Computed values

Calculations on In$_2$Au$_3$P$_5$ [R3m] with MACE-MPA-0 (machine-learned potential) yield a volume of the conventional unit cell (hexagonal axes, Z = 3) of 702.1 Å³. Calculations on Ba3SrNb2O9 [P-3m1] with SevenNet-0 (machine-learned potential) yield a volume of the conventional unit cell of 246.3 Å³ and a number of formula units Z of 1. With DFT-r2SCAN, we obtain for TlCdI$_3$ [Cc] a volume of the conventional unit cell (Z = 4) of 843.8 Å³. Calculations on NbNiP$_2$ [Pnma] with DFT-r2SCAN yield a volume of the conventional unit cell of 219.4 Å³ and a number of atoms in the cell of 16. With DFT (LDA), we obtain for LaYH$_6$O$_6$ [P$\bar{6}$] a volume of the conventional unit cell of 122.3 Å³ and a number of formula units Z of 1. Calculations on Rb$_3$BN$_2$ [C2/c] with r2SCAN+rVV10 yield a volume of the conventional unit cell (24 atoms) of 503.8 Å³. Calculations on HfZr$_2$TaN$_4$ [P3m1] with DFT-PBE yield a volume of the conventional unit cell of 186.1 Å³, a number of formula units Z of 2 and a volume per atom of 11.63 Å³. With DFT-HSE06, we obtain for MgNa$_2$SnSSe$_3$ [Cm] a volume of the conventional unit cell (16 atoms) of 463.7 Å³ and a volume per atom of 28.98 Å³. With DFT-r2SCAN, we obtain for rock-salt PbSe [Fm-3m] a volume of the conventional unit cell (Z = 4) of 235.4 Å³ and a volume per atom of 29.43 Å³. With DFT-r2SCAN, we obtain for 6H-perovskite Ba$_3$ScIr$_2$O$_9$ a volume of the conventional unit cell (Z = 2) of 412.8 Å³ and a volume per atom of 13.76 Å³. With r2SCAN+U, we obtain for Cu2MoO4 [C2/c] a volume of the conventional unit cell (28 atoms) of 348.9 Å³. With DFT-PBEsol, we obtain for CsInS$_2$ [R$\bar{3}$m] a volume of the conventional unit cell (hexagonal axes, 12 atoms) of 315.5 Å³. Calculations on tetragonal CsO$_2$ [I4/mmm] with DFT (LDA) yield a volume of the conventional unit cell of 123.4 Å³ and a number of formula units Z of 2. With DFT-r2SCAN, we obtain for Cd$_7$Te$_6$S [R3m] a volume of the conventional unit cell (hexagonal axes) of 1418 Å³, a number of atoms in the cell of 42 and a volume per atom of 33.75 Å³. Calculations on LiFe$_2$F$_6$ [P2] with r2SCAN+U yield a volume of the conventional unit cell (Z = 2) of 202.1 Å³. With DFT-r2SCAN, we obtain for LiV$_6$Cu$_7$ [C2/m] a volume of the conventional unit cell of 703.4 Å³ and a number of formula units Z of 4.